Calculations on FrAg5Cl6 (C2/m) with r²SCAN+rVV10 yield a calculated direct gap E<sub>g</sub>^dir of 2.10 eV, a calculated electronic band gap E<sub>g</sub> with SOC included of 1.72 eV and a calculated E<sub>g</sub>^dir (with SOC) of 2.08 eV.